First-principles data

Q: What does r²SCAN give for Zr2ScK3S6 in C2/m?
A: The spectral width of the hyperbolic regime is 0.75 eV and the average interband contribution to Im(ε) in the 800–2500 nm range is 0.30.

Task: estimate the r²SCAN result for Zn3Ag4MgSr2 in P-4m2.
Answer: spectral width of the hyperbolic regime 0.00 eV and average interband contribution to Im(ε) in the 800–2500 nm range 41

Q: What does r²SCAN give for TiNbRh2 in P4/mmm?
A: The spectral width of the hyperbolic regime is 0.00 eV and the average interband contribution to Im(ε) in the 800–2500 nm range is 46.

Q: What does r²SCAN give for Hf2V3Mn in R-3m?
A: The spectral width of the hyperbolic regime is 0.00 eV and the average interband contribution to Im(ε) in the 800–2500 nm range is 41.